Calculated properties

| Formula | Space group | Method | Result |
|---|---|---|---|
| Al2B3As5 | R3m | PET-OMat-S (machine-learned potential) | volume of the unit cell (hexagonal axes, Z = 3) 528.2 Å³; volume per atom 17.61 Å³ |
| α-Ga2O3 | - | SevenNet-0+D3(BJ) (machine-learned potential) | volume of the unit cell (hexagonal axes, 30 atoms) 296.6 Å³ |
| Ba2ZrNbO6 | P4/mmm | PBE | volume of the unit cell (Z = 1) 145.6 Å³ |
| BaCa2CuSi2O8 | P-3m1 | r²SCAN | volume of the unit cell 174.1 Å³; number of atoms in the cell 14 |
| SiGe4C7 | Cm | PBEsol | volume of the unit cell (24 atoms) 284.0 Å³ |
| brownmillerite Ca2Cr2O5 | - | r2SCAN+U | volume of the unit cell (Z = 4) 440.6 Å³ |
| rock-salt TiN | - | CHGNet 0.3.0 (machine-learned potential) | volume of the unit cell 76.64 Å³; number of atoms in the cell 8 |
| Ru2GeTe | Pmc21 | r2SCAN+rVV10 | volume of the unit cell (Z = 2) 135.1 Å³ |
| beta-TeO3 | - | PET-OMat-S (machine-learned potential) | volume of the unit cell (hexagonal axes, Z = 6) 291.7 Å³ |
| PbCdS2 | P3m1 | PET-OMAD-S (machine-learned potential) | volume of the unit cell (4 atoms) 116.7 Å³ |
| La3IrNi2Zn3 | P-62m | r²SCAN | volume of the unit cell 182.2 Å³; number of formula units Z 1 |
| YSc2InGa2N6 | Cm | PBEsol | volume of the unit cell (24 atoms) 274.4 Å³ |